Computed values

Na2UMoO6 (P21/c) / r²SCAN+U / formation energy -2.54 eV/atom